Calculated properties

At the r2SCAN+rVV10 level, tetragonal As4 Ge2 Sn1 (P-42m, #111) shows a bulk over shear modulus of 1.74, a longitudinal sound speed of 4.15 km/s, a transverse sound speed of 2.37 km/s, a mean sound speed of 2.63 km/s, a Debye temperature of 269 K and a minimum lattice thermal conductivity of 0.58 W/(m K).
According to DFT-r2SCAN, YZnGa (Imm2) has a resistivity times mean free path along worst axis of 17.3 ×10⁻¹⁶ Ω m².
According to HISS, the (001) surface of CaCu2In (Pmma) (21.5 Å film) (remark: doubtful: it includes the strain energy of another functional's geometry) has a surface energy of 0.69 J/m2.
At the r2SCAN with HSE06 band edges level, P on S's site in Sc2S3 (P-1) (site 2i at 0.01 0.71 0.88) shows an emission width at 300 K (electron capture at charge 0) of 0.39 eV.